Simulation summary

When BaSr₃Sn₂Te₆ [P1] is calculated with r²SCAN, the unit cell volume is 455.7 Å³, the number of formula units Z is 1 and the volume per atom is 37.98 Å³.
When Sc₅Ge₂ [C2/c] is calculated with r²SCAN, the unit cell volume (28 atoms) is 609.6 Å³.